{"formula": "Cs3Fe4(PO4)4", "sg": "P-4", "xc": "r2SCAN meta-GGA", "remark": "the magnetic order is undecided", "net magnetic moment [μB/formula unit]": 17.00}
{"formula": "Ni3Pt4Cu", "sg": "P4/mmm", "xc": "MS0", "remark": "another spin order may be lower", "magnetic moment [μB/formula unit]": 4.45}
{"formula": "Sc2ZrB5", "sg": "Cmcm", "xc": "r2SCAN meta-GGA", "remark": "the magnetic order is undecided", "total spin moment per formula unit [μB]": 0.35}
{"formula": "Cs2SrCdI6", "sg": "R3", "xc": "r2SCAN+rVV10", "total spin moment [μB/formula unit]": 0.00}
{"formula": "Mn4IrTe5", "sg": "P63/mmc", "xc": "r2SCAN meta-GGA", "remark": "the magnetic order is undecided", "magnetic moment [μB per formula unit]": 0.00}
{"formula": "ZnIn2GeN4", "sg": "I-42m", "xc": "HSE06 hybrid DFT", "magnetic moment per formula unit [μB]": 0.00}
{"formula": "CuC", "sg": "P-3m1", "xc": "r2SCAN+rVV10", "remark": "the magnetic order is undecided", "net moment per formula unit [μB]": 0.0}
{"formula": "Cs2PbHgI6", "sg": "I4/m", "xc": "r2SCAN+rVV10", "magnetic moment per formula unit [μB]": 0.00}
{"formula": "Ti5V2O13", "sg": "P-1", "xc": "r2SCAN+U", "net moment per formula unit [μB]": 0.00}
{"formula": "Na3CrCl6", "sg": "P-31c", "xc": "DFT (PBEsol)", "total spin moment [μB per formula unit]": 3.0}
{"formula": "Sr2ZnAsN", "sg": "P21/m", "xc": "r2SCAN+rVV10", "total magnetic moment per formula unit [μB]": 0.00}
{"formula": "K2HgSnSe4", "sg": "I-42m", "xc": "r2SCAN+rVV10", "total magnetic moment [μB/formula unit]": 0.00}
{"formula": "MgCd2O3", "sg": "C2/m", "xc": "HSEsol", "magnetic moment [μB/formula unit]": 0.00}
{"formula": "cubic perovskite potassium bismuthate", "xc": "r2SCAN meta-GGA", "magnetic moment [μB/formula unit]": 0.00}
{"formula": "LiCuAl2Te4", "sg": "I-4", "xc": "r2SCAN+rVV10", "total spin moment [μB per formula unit]": 0.00}
{"formula": "Mg7FeV8O16", "sg": "P-1", "xc": "HSE06 hybrid DFT", "remark": "the magnetic order is undecided", "net moment per formula unit [μB]": 4.00}